With PBEsol+DMFT, we obtain for TaNbC2 in P-6m2 (at 5 GPa) an electronic heat capacity coefficient γ of 3.440 mJ/(mol K²).
With PBEsol+DMFT, we obtain for the (001) face of Ni$_5$Cu$_4$ in I4/mmm (3.5 Å thick layer) an electronic heat capacity coefficient γ of 260.55 mJ/(mol K²).
Calculations on Ti3Au in P4/mmm with PBEsol+DMFT yield an electronic heat capacity coefficient γ of 14.068 mJ/(mol K²).
With PBEsol+DMFT, we obtain for Mn2AlB2 MAB phase in Cmmm an electronic heat capacity coefficient γ of 20.060 mJ/(mol K²).